Computed values

MgIr5Al4 in P4/mmm
functional: r2SCAN meta-GGA
interband ε2 (0.5 eV): 32
interband ε2 (0.75 eV): 19
interband ε2 (1 eV): 16
interband ε2 (1.25 eV): 17
interband ε2 (1.5 eV): 17
interband ε2 (2 eV): 15

V2PtN in R-3m
functional: r2SCAN meta-GGA
interband ε2 (3 eV): 17
interband ε2 (5 eV): 9.1

Mg14BiSb in P-6m2, hexagonal
functional: r2SCAN meta-GGA
interband ε2 (0.5 eV): 91
interband ε2 (0.75 eV): 108
interband ε2 (1 eV): 80
interband ε2 (1.25 eV): 57
interband ε2 (1.5 eV): 42
interband ε2 (2 eV): 26

SrMoNiP2 in I-4m2, tetragonal
functional: r2SCAN meta-GGA
interband ε2 (0.5 eV): 15
interband ε2 (0.75 eV): 19
interband ε2 (1 eV): 18
interband ε2 (1.25 eV): 19
interband ε2 (1.5 eV): 15
interband ε2 (2 eV): 14

Ta5Cu in Cmmm, orthorhombic
functional: r2SCAN meta-GGA
interband ε2 (0.5 eV): 113
interband ε2 (0.75 eV): 62
interband ε2 (1 eV): 44
interband ε2 (1.25 eV): 38
interband ε2 (1.5 eV): 30
interband ε2 (2 eV): 20

Hf2In3 in P4/m
functional: r2SCAN meta-GGA
interband ε2 (3 eV): 19
interband ε2 (5 eV): 10

ordered YSe0.2S0.8 in C2/m, monoclinic
functional: r2SCAN meta-GGA
interband ε2 (3 eV): 1.3
interband ε2 (5 eV): 3.6

PtSc6Se3S2 in C2/m
functional: r2SCAN meta-GGA
interband ε2 (3 eV): 3.1
interband ε2 (5 eV): 8.7

ordered PtGa0.5Al1.5 in Pmc21, orthorhombic
functional: r2SCAN meta-GGA
interband ε2 (0.5 eV): 65
interband ε2 (0.75 eV): 42
interband ε2 (1 eV): 25
interband ε2 (1.25 eV): 19
interband ε2 (1.5 eV): 18
interband ε2 (2 eV): 16

Y3Ni7Al2 in R-3m, rhombohedral
functional: r2SCAN meta-GGA
interband ε2 (3 eV): 11
interband ε2 (5 eV): 6.7

HfTi2C in R-3m, rhombohedral
functional: r2SCAN meta-GGA
interband ε2 (3 eV): 14
interband ε2 (5 eV): 6.6

In5Al in P4/mmm
functional: r2SCAN meta-GGA
interband ε2 (3 eV): 3.4
interband ε2 (5 eV): 0.74

TbIrGe in Pnma, orthorhombic
functional: r2SCAN meta-GGA
interband ε2 (0.5 eV): 26
interband ε2 (0.75 eV): 22
interband ε2 (1 eV): 26
interband ε2 (1.25 eV): 24
interband ε2 (1.5 eV): 20
interband ε2 (2 eV): 13

Y4Au3Ge in Pmm2
functional: r2SCAN meta-GGA
interband ε2 (0.5 eV): 71
interband ε2 (0.75 eV): 37
interband ε2 (1 eV): 26
interband ε2 (1.25 eV): 24
interband ε2 (1.5 eV): 23
interband ε2 (2 eV): 13

SrAu10In in Pmmm, orthorhombic
functional: r2SCAN meta-GGA
interband ε2 (3 eV): 9.2
interband ε2 (5 eV): 4.8

Cu2AuAl in I4/mmm, tetragonal
functional: r2SCAN meta-GGA
interband ε2 (0.5 eV): 59
interband ε2 (0.75 eV): 31
interband ε2 (1 eV): 13
interband ε2 (1.25 eV): 16
interband ε2 (1.5 eV): 25
interband ε2 (2 eV): 11